Calculated properties

When the ordered MgSe0.8S0.2 (10-110) surface (space group R-3m, #166) is calculated with r²SCAN+rVV10, the E_vac − E_VBM (semilocal DFT) is 5.22 eV and the surface electron affinity at the semilocal level is 2.71 eV. When the MgZn2As2 (01-11) surface (space group P-3m1, #164) (against: TiO2) is calculated with r²SCAN+rVV10, the E_vac − E_VBM (semilocal DFT) is 4.15 eV and the surface electron affinity at the semilocal level is 3.67 eV. We ran r²SCAN+rVV10 on the NiGaF7 (1 0 0) surface (space group P2_1/c, #14) (remark: the crystal distorts in a learned potential) and found that its E_vac − E_VBM (semilocal DFT) is 10.66 eV and its surface electron affinity at the semilocal level is 10.31 eV.